DFT results

Formula; Space group; System; Method; Remark; Result
Mg3TeO6; R-3; -; HSE06; -; "calculated minimum direct band gap 5.34 eV; calculated fundamental gap including spin–orbit effects 5.11 eV"
Rb3Pr2PmO6; C2/m; -; HSE06; 4f levels left out; calculated minimum direct band gap 4.86 eV
tetragonal Sr3Ti2O7(001) covered by cubic TiN(100); -; -; r²SCAN+rVV10 with HSE06 band edges; this method failed a lab check: a barrier's change between two metals on one substrate; "n-type Schottky barrier 0.190 eV; p-type Schottky barrier 3.26 eV"
Ti2Mn5AlB2; P4/mbm; -; r²SCAN; -; "ħω_p 2.45 eV; square root of the mean-square Fermi velocity 2.30 ×10⁵ m/s; electrical resistivity times electron MFP 23.4 ×10⁻¹⁶ Ω m²; min. plasma freq. 1.35 eV; largest intraband plasma frequency 3.78 eV; electrical resistivity times electron mean free path (ρ·λ) for transport along the best axis 11.1 ×10⁻¹⁶ Ω m²"
ScIn3S6; R3; -; HSE06; -; calculated electronic band gap 2.38 eV
BaZn3Sn4O12; Im-3; Sn on Zn's site, in the growth that favours it most; r²SCAN with HSE06 band edges; further charges may be stable; "defect formation energy at the valence band maximum (q = +2) -5.26 eV; defect formation energy at the valence band maximum (q = +1) -2.34 eV"
orthorhombic CdP2; -; -; strained cells' levels (r²SCAN, without spin-orbit coupling); -; deformation potential constant E1 for electrons 0.9 eV
NiAs-type MnSb; P63/mmc; -; r²SCAN; -; "reflectance (λ = 450 nm) 47 %; reflectance (λ = 550 nm) 52 %; reflectance (λ = 633 nm) 56 %; reflectance (λ = 650 nm) 57 %"
La2IrPd; P21/m; -; r²SCAN; -; elastic constant C46 3.3 GPa
UPd5Al2; I4/mmm; -; r²SCAN; -; "Vzz(Al) -0.35 ×10²¹ V/m²; EFG asymmetry parameter η at the Al site 0.00; magnitude of the Al quadrupole coupling constant 1.23 MHz; highest nuclear quadrupole resonance frequency of aluminum 0.370 MHz"
Ba6Te5Se; C2/m; -; r²SCAN+rVV10; -; "square root of the a-axis mean-square displacement of Ba at 298 K 0.114 angstrom; b-axis RMS displacement of Ba at 298 K 0.114 angstrom; rms displacement of Ba along c at 298 K 0.114 angstrom; square root of the a-axis mean-square displacement of Te at 298 K 0.115 angstrom; b-axis RMS displacement of Te at 298 K 0.115 angstrom; rms displacement of Te along c at 298 K 0.115 angstrom"
Ba2ScTaS6; P21/c; -; r²SCAN; -; mean longitudinal optical phonon energy 36 meV
Hg(NH2)Cl; Pmma; T = 300 K; r²SCAN+rVV10; -; "median free path ℓ of the phonons that carry heat 9.0 nm; median vg (heat carriers) 1.9 km s⁻¹; median phonon lifetime (heat-carrying modes) 4.7 ps"
InGaBr4; P2/c; -; r²SCAN with spin–orbit coupling; -; "spin-orbit-induced spin splitting in the valence band 0.00 meV; valence-band spin-splitting coefficient α 0.00 eV Å; conduction-band spin splitting Δc 0.00 meV; conduction-band spin-splitting constant α 0.00 eV Å"
zinc-blende InP; F-43m; Ag on In's site; the study of a defect (r²SCAN+rVV10, along one configuration coordinate); -; "defect luminescence FWHM at 300 K 0.20 eV; total Huang-Rhys (HR) factor of the defect centre 5.6"
Cd2HgSeTe2; Imm2; -; PBEsol; without LO-TO splitting; highest phonon wavenumber at q = 0 (without LO–TO splitting) 168 1/cm
GaAl2As3 (100) surface; Pmn21; 12.1 Å slab; PBEsol; -; surface ionization potential 5.22 eV
beta-PbO; -; Pb interstitial; r²SCAN+rVV10 with HSE06 band edges; further charges may be stable; "(0/+1) thermodynamic transition level above the valence band edge 2.13 eV; (0/+1) thermodynamic transition level below the conduction band edge 0.83 eV"
Rh2Pd2SbAs; P4mm; -; HSE06; -; calculated electronic band gap 0.00 eV
CaZrGeO5; P-1; F incorporated on the O sublattice, 2i site at (0.28, 0.37, 0.6); r²SCAN with HSE06 band edges; -; FWHM at 300 K of the luminescence from hole capture by a centre of charge -1 0.78 eV
ScAl3C3; P63/mmc; p-type carriers; HSE06 with spin–orbit coupling; -; "thermoelectric power at 300 K and a carrier density of 1e+18 cm⁻³ 412 uV/K; thermoelectric power at 300 K and a carrier density of 1e+19 cm⁻³ 221 uV/K; thermoelectric power at 300 K and a carrier density of 1e+20 cm⁻³ 74 uV/K"
PuOs2; Fd-3m; -; r²SCAN; -; density of states at the Fermi level 1.88 per eV per atom
FeCo2In4; I4/mmm; -; PBEsol+SOC; doubtful; total magnetic moment per atom 0.02 μB per atom
InBiO4; Cmmm; -; HISS; -; conduction-band effective mass 0.21 m_e
C8H6CrO3; P21/c; -; r²SCAN+rVV10; -; total magnetic moment per atom 0.00 μB per atom
Ba4ScNb3O12; Im-3m; -; r²SCAN; -; "EFG asymmetry parameter η at the Nb site 0.00; magnitude of the Nb quadrupole coupling constant 62.0 MHz; highest nuclear quadrupole resonance frequency of niobium 10.3 MHz"
KFe(SeO4)2; R-3; -; r²SCAN+U; -; ab-plane effective electron mass 9.6 m_e
Na3Sr2EuSb2As; Amm2; -; r²SCAN+rVV10; -; volume per atom 29.6 A^3/atom
Mg2Cd2Te3Se; C2; F incorporated on the Te sublattice, 2a site (0, 0.26, 0), most favorable growth conditions for the defect; r²SCAN+rVV10 with HSE06 band edges; -; E_form (EF at midgap) 1.36 eV
Tm(HCO2)3; R3m; mobile electrons; HSE06; -; "thermoelectric power at 300 K and a carrier density of 1e+18 cm⁻³ -579 uV/K; thermoelectric power at 300 K and a carrier density of 1e+19 cm⁻³ -382 uV/K; thermoelectric power at 300 K and a carrier density of 1e+20 cm⁻³ -193 uV/K; thermoelectric power at 300 K and a carrier density of 1e+21 cm⁻³ -59 uV/K"
NaLaTe2; P-3m1; -; r²SCAN; -; "isotropic average of the lattice thermal conductivity tensor at 300 K 1.589 W m-1 K-1; lattice contribution to the thermal conductivity normal to the c axis at 300 K 2.006 W m-1 K-1; κL along the c axis at 300 K 0.755 W m-1 K-1; isotopically pure lattice thermal conductivity κ_pure at 300 K, averaged over x, y and z 1.598 W m-1 K-1"
Ni2Si; Pnma; Ni 2p core level, reference: NiAl, in space group 221; r²SCAN; -; "binding energy relative to the Fermi level 852.95 eV; core-electron binding energy shift (ΔCEBE) 0.15 eV; core-level binding energy shift due to initial-state effects 0.21 eV; core-hole screening contribution to the binding energy shift -0.06 eV"